When Mo3AsP2 (space group R32) (R32-type order, 42% pairs of dissimilar atoms) is calculated with WC (remark: doubtful: it includes the strain energy of another functional's geometry), the energy relative to the R32 ordering with 67% unlike pairs is -14.23 meV per atom.